Calculated properties

Pd4Pt3Ga (space group C2/m) by r²SCAN → ΔE_hull 35 meV atom⁻¹, energy of cohesion 4.77 eV per atom, electronic density of states at the Fermi level N(EF) 1.13 per eV per atom, γ_bare 21.36 mJ/(mol K²), crystallographic density Dx 15.04 g/cm^3, ΔEf with SOC -0.234 eV per atom
Cu₂IrZn₆ (space group P3̄m1, trigonal) by r²SCAN → ΔE_hull 89 meV atom⁻¹, energy of cohesion 2.74 eV per atom, electronic density of states at the Fermi level N(EF) 0.30 per eV per atom, γ_bare 6.30 mJ/(mol K²), crystallographic density Dx 9.88 g/cm^3, ΔEf with SOC -0.101 eV per atom
cubic perovskite SrNbO3 (space group Pm-3m), +1.6% biaxial strain in the (111) plane, other dimensions held by PBEsol+DMFT → Sommerfeld constant 4.515 mJ/(mol K²)
AgIr₂La₂ (space group Immm, orthorhombic) by r²SCAN → ΔE_hull 57 meV atom⁻¹, energy of cohesion 5.60 eV per atom, electronic density of states at the Fermi level N(EF) 0.61 per eV per atom, γ_bare 7.25 mJ/(mol K²), crystallographic density Dx 11.22 g/cm^3, ΔEf with SOC -0.584 eV per atom
NbS₈Sn₃ (space group P2/m, monoclinic) by PBEsol+DMFT → Sommerfeld constant 5.42 mJ/(mol K²)
T2-Ta5SiB2 (space group I4/mcm) by PET-MAD, by thermodynamic integration → m.p. (universal ML force field) 2834 K, uMLIP-predicted latent heat of melting 414.4 kJ/mol, volume change on fusion calculated with a universal interatomic potential 7.0 %
HfSbTi (space group P6̄2m, hexagonal) by PBEsol+DMFT → Sommerfeld constant 8.616 mJ/(mol K²)
VSiO2 (space group R-3m) by PBEsol+DMFT → Sommerfeld constant 11.168 mJ/(mol K²)
VWS2Te2 (space group P3m1) by PBEsol+DMFT → Sommerfeld constant 25.014 mJ/(mol K²)
Ag₂BaTe₂ (space group I4/mmm, tetragonal) by GGA-PBEsol → entropy (298.15 K) 259.70 J/(mol K)
Cr₂NiRh (space group P4/mmm, tetragonal) by r²SCAN → ΔE_hull 5 meV atom⁻¹, energy of cohesion 4.34 eV per atom, electronic density of states at the Fermi level N(EF) 0.86 per eV per atom, γ_bare 8.12 mJ/(mol K²), crystallographic density Dx 8.75 g/cm^3
Sr3MgPt8 (space group R3m) by r²SCAN → ΔE_hull 34 meV atom⁻¹, energy of cohesion 5.23 eV per atom, electronic density of states at the Fermi level N(EF) 0.54 per eV per atom, γ_bare 15.2 mJ/(mol K²), crystallographic density Dx 13.3 g/cm^3, ΔEf with SOC -0.825 eV per atom
Cs3SmSb2 (space group Ibam) by harmonic phonons in HSE06 (as a correction to r2SCAN's) → upper-to-lower edge frequency ratio of the lowest phonon band gap (HSE06, 1 if no gap) 1.2, ZPE (HSE06) 12.3 meV atom⁻¹, vibrational entropy at 298 K (HSE06) 346.8 J/(mol K), harmonic vibrational specific heat Cv at T = 298 K calculated with HSE06 148.2 J/(mol K)
CuSc₄Zn (space group P4/mmm, tetragonal) by r²SCAN → ΔE_hull 59 meV atom⁻¹, energy of cohesion 3.77 eV per atom, electronic density of states at the Fermi level N(EF) 0.82 per eV per atom, γ_bare 11.52 mJ/(mol K²), crystallographic density Dx 4.23 g/cm^3
(001) Al₂LuNi surface (space group Cmcm, orthorhombic), t_film = 6.8 Å by PBEsol+DMFT → Sommerfeld constant 7.764 mJ/(mol K²)
AlCa₂Ir₄Si₃ (space group P4̄m2, tetragonal) by r²SCAN → ΔE_hull 26 meV atom⁻¹, energy of cohesion 6.01 eV per atom, electronic density of states at the Fermi level N(EF) 0.36 per eV per atom, γ_bare 8.5 mJ/(mol K²), crystallographic density Dx 9.42 g/cm^3, ΔEf with SOC -0.959 eV per atom